1. LiLa2AuO2Te2 in P-4m2, #115, +1.5% biaxial strain in the (001) plane, other dimensions held: HISS computed energy gap 2.35 eV
2. Mg2Cd3AgCu2 in C222: DFT-PBEsol computed energy gap 0.00 eV